Computed values

tetragonal hafnium tantalum niobium carbide (HfTaNbC3) (space group I4mm)
functional: DFT-LDA
volume of the conventional unit cell: 133.5 Å³
number of atoms in the cell: 12

Ca5MgMn11BeP12 (space group P1)
functional: DFT (r2SCAN)
volume of the conventional unit cell: 565.8 Å³
number of atoms in the cell: 30
volume per atom: 18.86 Å³

Be2Si2PBi3 (space group C2)
functional: hybrid DFT (HSE06)
volume of the conventional unit cell: 381.7 Å³
number of atoms in the cell: 16

orthorhombic SnZnSbP (space group I212121)
functional: r2SCAN+rVV10
volume of the conventional unit cell: 423.2 Å³
number of atoms in the cell: 16

Cd2Zn6Se5STe2 (space group Cm)
functional: DFT (r2SCAN)
volume of the conventional unit cell: 806.2 Å³
number of atoms in the cell: 32

rhombohedral CoPd intermetallic (space group R-3m)
functional: SevenNet-0 (machine-learned potential)
volume of the conventional unit cell (hexagonal axes, Z = 3): 80.76 Å³
volume per atom: 13.46 Å³

cubic Laves phase GdNi2
functional: DFT (PBEsol)
volume of the conventional unit cell (24 atoms): 355.0 Å³
volume per atom: 14.79 Å³

NaLuPo2 (space group R-3m)
functional: PET-MAD-S 1.6 (machine-learned potential)
volume of the conventional unit cell (hexagonal axes, 12 atoms): 388.0 Å³
volume per atom: 32.33 Å³